Calculated properties

Crystal; Symmetry; Theory; Result
trigonal Pb2HgSe3; P-3m1, trigonal; PBE; "cell volume (6 atoms) 167.9 Å³; volume per atom 27.99 Å³"
monoclinic Mg2Cd2SSe3; Cm, monoclinic; HSE06; cell volume (16 atoms) 426.9 Å³
Ta26C27; Fm-3m; r2SCAN; cell volume (Z = 4) 2389 Å³
Sc2InGa2N5; I4mm; PBEsol; "cell volume 217.6 Å³; number of formula units Z 2"
hexagonal Y2ScSi6; P6/mmm, hexagonal; TM; "cell volume 161.2 Å³; number of atoms in the cell 9; volume per atom 17.91 Å³"
tetragonal Ti5In11; P4mm, tetragonal; PBEsol; cell volume (Z = 1) 319.4 Å³
trigonal TaHfS2Se2; P3m1, trigonal; PBE+D3(BJ); "cell volume (6 atoms) 128.0 Å³; volume per atom 21.33 Å³"
rhombohedral MoS2; R-3m, rhombohedral; r2SCAN+D3(BJ); "cell volume (hexagonal axes) 159.5 Å³; number of formula units Z 3"